Computed values

According to r²SCAN+U, orthorhombic cesium manganese indium fluoride CsMnInF$_6$ (Imma) has a Mn–F nearest-neighbor distance of 2.05 Å, an In–F nearest-neighbor distance of 2.06 Å and a Cs–F nearest-neighbor distance of 3.05 Å.
According to DFT-r2SCAN, rhombohedral calcium palladium antimonide Ca$_3$Pd$_8$Sb (R3m) has a minimum Pd–Pd interatomic distance of 2.69 Å, a Pd–Sb nearest-neighbor distance of 2.77 Å and a Ca–Pd nearest-neighbor distance of 3.01 Å.
According to r²SCAN+U, monoclinic bismuth nickel rhodium oxide Bi$_2$NiRhO$_8$ (P2/m) has a Rh–O nearest-neighbor distance of 1.94 Å, a Ni–O nearest-neighbor distance of 1.98 Å and a Bi–O nearest-neighbor distance of 2.08 Å.
At the DFT-r2SCAN level, cubic intermetallic BaSrMg$_4$ (F$\bar{4}$3m) shows a minimum Mg–Mg interatomic distance of 3.26 Å, a Ba–Mg nearest-neighbor distance of 3.83 Å and a Sr–Mg nearest-neighbor distance of 3.83 Å.
According to DFT-r2SCAN, cubic lanthanum nickel antimonide La$_3$Ni$_3$Sb$_4$ (I$\bar{4}$3d) has a Ni–Sb nearest-neighbor distance of 2.69 Å and a La–Ni nearest-neighbor distance of 2.99 Å.
According to DFT-r2SCAN, Sm2CoGa8 (P4/mmm) has a Co–Ga nearest-neighbor distance of 2.47 Å, a minimum Ga–Ga interatomic distance of 2.53 Å and a Sm–Ga nearest-neighbor distance of 3.00 Å.
According to DFT-r2SCAN, La5AgGa4 (P4/mmm) has a La–Ga nearest-neighbor distance of 3.21 Å and a La–Ag nearest-neighbor distance of 3.34 Å.
According to DFT-r2SCAN, Cu6GaO8 (Fm-3m) has a Cu–O nearest-neighbor distance of 1.89 Å and a Ga–O nearest-neighbor distance of 2.16 Å.